Simulation summary

At the r²SCAN+U level, orthorhombic Ba2Fe2O5 (space group Imma, orthorhombic) shows a mean Bader charge on barium atoms of 1.55 e, a mean Bader charge on iron atoms of 1.78 e and a mean Bader charge on oxygen atoms of -1.33 e.
According to r²SCAN+rVV10, C13H18BrNO2 (space group P-1) has a mean Bader charge on carbon atoms of 0.13 e, a mean Bader charge on hydrogen atoms of 0.12 e, a mean Bader charge on oxygen atoms of -1.28 e, a mean Bader charge on nitrogen atoms of -1.20 e and a mean Bader charge on bromine atoms of -0.09 e.
At the r²SCAN+U+rVV10 level, triclinic C14H20MnN2O14 (space group P-1, triclinic) shows a mean Bader charge on nitrogen atoms of 0.35 e, a mean Bader charge on hydrogen atoms of 0.43 e, a mean Bader charge on manganese atoms of 1.61 e, a mean Bader charge on carbon atoms of 0.28 e and a mean Bader charge on oxygen atoms of -1.06 e.
According to r2SCAN, BaSrIr2 (space group Amm2) has a mean Bader charge on barium atoms of 1.17 e, a mean Bader charge on strontium atoms of 1.34 e and a mean Bader charge on iridium atoms of -1.25 e.
According to r2SCAN, tetragonal La2Pt4CuAs3 (space group P-4m2, tetragonal) has a mean Bader charge on lanthanum atoms of 1.67 e, a mean Bader charge on platinum atoms of -0.80 e, a mean Bader charge on copper atoms of 0.13 e and a mean Bader charge on arsenic atoms of -0.10 e.
According to r2SCAN, Li3AuGa2 (space group I41/amd) has a mean Bader charge on lithium atoms of 0.85 e, a mean Bader charge on gold atoms of -1.62 e and a mean Bader charge on gallium atoms of -0.47 e.
According to r2SCAN, tetragonal LaMg2SnGe (space group I4mm, tetragonal) has a mean Bader charge on lanthanum atoms of 1.43 e, a mean Bader charge on magnesium atoms of 1.48 e, a mean Bader charge on tin atoms of -2.11 e and a mean Bader charge on germanium atoms of -2.28 e.
According to r2SCAN, monoclinic Ca5Cu (space group C2/m, monoclinic) has a mean Bader charge on copper atoms of -2.97 e.
According to r2SCAN, tetragonal Sc3TiNi4 (space group P4/mmm, tetragonal) has a mean Bader charge on scandium atoms of 1.48 e, a mean Bader charge on titanium atoms of 1.36 e and a mean Bader charge on nickel atoms of -1.45 e.
According to r2SCAN, Ba2Ni9B6 (space group R-3c) has a mean Bader charge on barium atoms of 1.23 e, a mean Bader charge on nickel atoms of -0.04 e and a mean Bader charge on boron atoms of -0.35 e.
At the r²SCAN+rVV10 level, monoclinic K2EuSiSe5 (space group P2_1/c, monoclinic) shows a mean Bader charge on potassium atoms of 0.81 e, a mean Bader charge on europium atoms of 1.49 e, a mean Bader charge on silicon atoms of 2.22 e and a mean Bader charge on selenium atoms of -1.07 e.
At the r²SCAN+rVV10 level, cubic In4SnSe4 (space group Pa-3, cubic) shows a mean Bader charge on indium atoms of 0.84 e, a mean Bader charge on tin atoms of -0.08 e and a mean Bader charge on selenium atoms of -0.82 e.
According to r2SCAN, monoclinic La2NiSn2 (space group C2/m, monoclinic) has a mean Bader charge on lanthanum atoms of 1.43 e, a mean Bader charge on nickel atoms of -0.73 e and a mean Bader charge on tin atoms of -1.06 e.
According to r2SCAN, tetragonal Y4ScAg (space group P4/mmm, tetragonal) has a mean Bader charge on yttrium atoms of 0.69 e, a mean Bader charge on scandium atoms of -0.65 e and a mean Bader charge on silver atoms of -1.74 e.
At the r2SCAN level, YAg3In2 (space group C2/m) shows a mean Bader charge on yttrium atoms of 1.67 e, a mean Bader charge on silver atoms of -0.49 e and a mean Bader charge on indium atoms of -0.10 e.
According to r²SCAN+rVV10, orthorhombic CrO3 (space group Pnma, orthorhombic) has a mean Bader charge on chromium atoms of 2.21 e and a mean Bader charge on oxygen atoms of -0.74 e.
At the r²SCAN+U level, orthorhombic Mg14ZnCrO16 (space group Pmmm, orthorhombic) shows a mean Bader charge on magnesium atoms of 1.74 e, a mean Bader charge on zinc atoms of 1.30 e, a mean Bader charge on chromium atoms of 1.42 e and a mean Bader charge on oxygen atoms of -1.70 e.
At the r2SCAN level, NaRuF6 (space group R-3) shows a mean Bader charge on sodium atoms of 0.92 e, a mean Bader charge on ruthenium atoms of 2.56 e and a mean Bader charge on fluorine atoms of -0.58 e.
At the r2SCAN level, orthorhombic Ce2Pd3Ge5 (space group Ibam, orthorhombic) shows a mean Bader charge on cerium atoms of 1.54 e, a mean Bader charge on palladium atoms of -0.72 e and a mean Bader charge on germanium atoms of -0.18 e.
At the r2SCAN level, orthorhombic Pd8In2Sn (space group Immm, orthorhombic) shows a mean Bader charge on palladium atoms of -0.30 e, a mean Bader charge on indium atoms of 0.77 e and a mean Bader charge on tin atoms of 0.87 e.
According to r²SCAN+rVV10, elpasolite Cs2NaYBr6 (space group Fm-3m, cubic) has a mean Bader charge on cesium atoms of 0.87 e, a mean Bader charge on sodium atoms of 0.87 e, a mean Bader charge on yttrium atoms of 2.09 e and a mean Bader charge on bromine atoms of -0.78 e.
At the r2SCAN level, hexagonal Tb3Mn3Ga2Si (space group P-62m, hexagonal) shows a mean Bader charge on terbium atoms of 1.42 e, a mean Bader charge on manganese atoms of 0.11 e, a mean Bader charge on gallium atoms of -1.54 e and a mean Bader charge on silicon atoms of -1.52 e.
According to r²SCAN+U, orthorhombic MgNiO3 (space group Pnma, orthorhombic) has a mean Bader charge on magnesium atoms of 1.77 e, a mean Bader charge on nickel atoms of 1.54 e and a mean Bader charge on oxygen atoms of -1.10 e.
According to r2SCAN, CrSi2-type NbGe2 has a mean Bader charge on niobium atoms of 0.97 e and a mean Bader charge on germanium atoms of -0.48 e.